Calculated properties

Q: What does HSE06 hybrid DFT give for the complex formed by a C-on-P substitution and a Cd-on-In substitution in zinc-blende InP (remark: C_P–Cd_In(+2) can rearrange into a lower defect; the host may rearrange around C_P–Cd_In(+2); C_P–Cd_In can rearrange into a lower defect)?
A: The metastable double donor level (2+/1+) above Ev is 0.27 eV and the metastable double donor level (2+/1+) below Ec is 1.08 eV.

Task: estimate the HSE06 hybrid DFT result for Ga on As's site next to a vacancy of As in zinc-blende GaAs (F-43m) (remark: Ga_As–v_As(-3) can rearrange into a lower defect; Ga_As–v_As can rearrange into a lower defect).
Answer: metastable triple acceptor level (2-/3-) above Ev 1.02 eV and metastable triple acceptor level (2-/3-) below Ec 0.32 eV

Q: What does PBE0 give for a Ta-on-Hf substitution in HfZrO₄ (No. 7) (long-range-ordered alloy)?
A: The metastable double acceptor level (1-/2-) above Ev is 5.63 eV.

Task: estimate the PBE0 result for the complex formed by a Si-on-Hf antisite and a Hf vacancy in hafnon (HfSiO₄).
Answer: metastable triple acceptor level (2-/3-) above Ev 2.32 eV